{"formula": "TiNBr", "sg": "Pmmn", "xc": "r2SCAN+rVV10", "relaxation strain of the exfoliated layer [%]": 0.0, "bulk interlayer spacing [Å]": 8.33, "nearest atom-pair distance across the interlayer gap [Å]": 3.85}
{"formula": "Tl2SbOF5", "sg": "I4mm", "xc": "r2SCAN+rVV10", "relaxation strain of the exfoliated layer [%]": 1.4, "bulk interlayer spacing [Å]": 4.74, "nearest atom-pair distance across the interlayer gap [Å]": 2.93}